First-principles data

TaPtS₅ (space group #63) by r2SCAN + spin-orbit coupling (remark: The undoped crystal's own electrons and holes change the coefficient by 10 μV/K or more up to 10²⁰ per cm³ at 300 K, up to 10²¹ at 600 K and up to 10²¹ at 900 K, and the second set's often at heavier doping and lower temperature too. Those values hang on the overlap, and on giving electrons and holes the same relaxation time. r2SCAN can close a real gap. HSE06 gives these bands no gap) → undoped Seebeck coefficient (a, 300 K) 1 μV/K, undoped Seebeck coefficient (b, 300 K) 83 μV/K, undoped Seebeck coefficient (b, 600 K) 125 μV/K, undoped Seebeck coefficient (b, 900 K) 142 μV/K
MgZnSi2P4 (space group I-4), at 300 K by r2SCAN → median free path (heat carriers) 330 nm, median speed (heat carriers) 3.7 km/s, median lifetime (heat carriers) 70 ps
DyMoO4Cl (space group C2/m), Cl vacancy by r2SCAN with HSE06 band edges (remark: further charges may be stable) → emission width at 300 K (hole capture at charge 0) 0.74 eV
SrPd12Si6 (space group R-3m) by r2SCAN → states at the Fermi level 0.42 per eV per atom